## HfMoS2Te2 [P3m1]
PBEsol+DMFT results
largest lasting moment of a d shell in the paramagnet: 0.314 μB
largest instantaneous moment of a d shell: 1.904 μB
mass enhancement of the quasiparticles: 1.157

## MnSbTe [P3m1]
r2SCAN+rVV10 results
calculated band gap: 0.00 eV